{"compound": "intermetallic VW2Mo2", "space_group": "C2/m", "method": "r2SCAN", "CIE 1976 lightness": 80, "a*": 1, "CIELAB b*": 0.00, "C*ab": 1}
{"compound": "BaNbRuAs2", "space_group": "I-4m2", "method": "r2SCAN", "CIE 1976 lightness": 69, "a*": 2, "CIELAB b*": -3, "C*ab": 4}
{"compound": "HfFeSb (hafnium iron antimonide)", "space_group": "F-43m", "method": "r2SCAN", "CIE 1976 lightness": 71, "a*": 2, "CIELAB b*": -2, "C*ab": 3}
{"compound": "Ba2NiCuSb2", "space_group": "P-6m2", "method": "r2SCAN+rVV10", "CIE 1976 lightness": 67, "a*": -2, "CIELAB b*": 14, "C*ab": 15}